PET-OMat-S+D3(BJ) (machine-learned potential) run on BaSbCl in Cc finished: unit cell volume (Z = 4) = 441.0 Å³
r2SCAN run on Pd₇Ga₃ in C2/m finished: unit-cell volume = 292.8 Å³, number of atoms in the cell = 20
PET-MAD-S 1.6 (machine-learned potential) run on Cs3Na2Cl5 in P4/mmm finished: volume of the unit cell = 296.9 Å³, number of formula units Z = 1
PBE+U run on Rb2Li3MnO4 in Ibam finished: volume of the unit cell = 578.8 Å³, number of formula units Z = 4